Formula, Symmetry, Functional, Result
ordered Ba₀.₁₂₅Ca₀.₈₇₅, Immm, DFT-r2SCAN, volume of the conventional unit cell (16 atoms) 743.7 Å³
Cr₂W, Fd3̄m, PET-MAD-S 1.6 (machine-learned potential), volume of the conventional unit cell (Z = 8) 309.9 Å³; volume per atom 12.91 Å³
Cm₆HfO₁₂, R3̄, DFT-r2SCAN, "volume of the conventional unit cell (hexagonal axes, 57 atoms) 835.1 Å³"
Hf3Al, Pm-3n, HISS, volume of the conventional unit cell 167.0 Å³; number of formula units Z 2
ZnTlAlSe2STe, P1, DFT-HSE06, volume of the conventional unit cell 190.2 Å³; number of formula units Z 1
V₄NbHf, F4̄3m, DFT-r2SCAN, volume of the conventional unit cell 374.6 Å³; number of formula units Z 4; volume per atom 15.61 Å³
ThSi, Fm-3m, DFT-r2SCAN, volume of the conventional unit cell (Z = 4) 221.6 Å³
FeCoMn, P3m1, PET-OMat-S (machine-learned potential), volume of the conventional unit cell 30.93 Å³; number of formula units Z 1; volume per atom 10.31 Å³
LaCe2O4Br, P2/m, r2SCAN+U, volume of the conventional unit cell 157.0 Å³; number of formula units Z 1; volume per atom 19.62 Å³
GaTa₄Te₄Se₄, F4̄3m, DFT-r2SCAN, volume of the conventional unit cell (Z = 4) 1318 Å³; volume per atom 25.35 Å³
ordered AlAs₀.₅Sb₀.₅, P4/mmm, PET-MAD-S 1.6 (machine-learned potential), volume of the conventional unit cell 84.10 Å³; number of atoms in the cell 4; volume per atom 21.02 Å³
bismuth antimonate, I4₁/amd, DFT-PBEsol, volume of the conventional unit cell (24 atoms) 379.6 Å³
Li2B2Se5, Cmme, DFT-r2SCAN, volume of the conventional unit cell (Z = 4) 857.2 Å³
Al₃Lu, P6₃/mmc, DFT-PBEsol, volume of the conventional unit cell 144.7 Å³; number of atoms in the cell 8
InGeSb, P6₃mc, MACE-MPA-0 (machine-learned potential), volume of the conventional unit cell 162.9 Å³; number of atoms in the cell 6
PdNiSb₂, P3̄m1, DFT-r2SCAN, volume of the conventional unit cell 75.40 Å³; number of formula units Z 1
Zn₂₇Se₂₆, F4̄3m, DFT-r2SCAN, volume of the conventional unit cell (212 atoms) 4810 Å³; volume per atom 22.69 Å³
TiLi₂Na₂S₂O₂, C2/m, PET-OMat-S (machine-learned potential), volume of the conventional unit cell 254.7 Å³; number of atoms in the cell 18
BaTiGe, P4/nmm, DFT-r2SCAN, volume of the conventional unit cell (Z = 2) 195.8 Å³
MgCaSe₂, Cmcm, DFT-HSE06, volume of the conventional unit cell 408.3 Å³; number of atoms in the cell 16
ZrTe5, Cmcm, BEEF-vdW, volume of the conventional unit cell (24 atoms) 874.4 Å³
As₃SbSe₃Te₃, Pm, PBE+D3(BJ), volume of the conventional unit cell 258.5 Å³; number of atoms in the cell 10
NaLi7Se4, P-43m, DFT-r2SCAN, volume of the conventional unit cell 227.6 Å³; number of formula units Z 1
TlCaCd₄O₇H₆F₅, Pm, r2SCAN+rVV10, volume of the conventional unit cell 275.3 Å³; number of formula units Z 1; volume per atom 11.47 Å³